Computed values

r²SCAN run on Fe13Pt3 in Amm2 finished: volume of the unit cell (32 atoms) = 404.8 Å³, volume per atom = 12.65 Å³
r²SCAN run on MnTiF6 in R-3 finished: conventional cell volume (hexagonal axes) = 325.1 Å³, number of formula units Z = 3, volume per atom = 13.54 Å³
PET-OMat-S (machine-learned potential) run on Sr3Ag2Cu2P4 in P-3m1 finished: unit cell volume = 240.7 Å³, number of formula units Z = 1
r2SCAN+rVV10 run on CrPS4 in C2/m finished: unit cell volume (Z = 4) = 484.3 Å³
r²SCAN run on V4N in Pm-3m finished: cell volume = 59.96 Å³, number of formula units Z = 1
GFN1-xTB (tight binding) run on GaB4N5 in R3m finished: cell volume (hexagonal axes) = 209.3 Å³, number of formula units Z = 3
MACE-MPA-0 (machine-learned potential) run on ordered LiTa0.5Nb0.5O3 in R3 finished: unit cell volume (hexagonal axes, 30 atoms) = 329.3 Å³
GGA-PBE run on BaMg2FeCu8 in P63/mmc finished: unit cell volume (24 atoms) = 380.2 Å³